Compound & Space group & Case & Method & Magnetization M [Bohr magnetons per atom] \\
\hline
Fe₇Ga & I4/mmm & - & r²SCAN & 2.23 \\
ThAl₂ & P6₃/mmc & - & r2SCAN+rVV10 & 0.00 \\
Y₂MnS₄ & Fd3̄m & +1% uniaxial strain parallel to [001] & GGA-PBEsol & 0.71 \\
half-Heusler HfCoBi & - & - & r²SCAN & 0.00 \\
RbLiVCl6 & P312 & - & r2SCAN+U+rVV10 & 0.11 \\
La₆AuGe₂ & Immm & - & r²SCAN & 0.03 \\
Fe₃CoMnNi & P4mm & (001) in-plane biaxial strain of -0.8% & optB86b-vdW & 1.78 \\
MnGeO3 & C2/c & - & r2SCAN+U & 0.00 \\
Mo3Fe2N & P4132 & - & r²SCAN & 0.82 \\
Hg2Te & R3m & - & r2SCAN+rVV10 & 0.00 \\
LaY₄Al & P4/mmm & - & r²SCAN & 0.00 \\
Pt₅NiCu₄ & P4/mmm & - & DFT-LDA & 0.12 \\
Ce₂Gd₄NiO₁₂ & P1̄ & - & r²SCAN & 0.00 \\
Ca₄MgCo & F4̄3m & - & GGA-PBEsol & 0.00 \\
Sr₂YGaCr₂O₇ & Ima2 & - & r2SCAN+U & 0.00 \\
Fe2Ni8In & C2/m & - & r²SCAN & 0.97 \\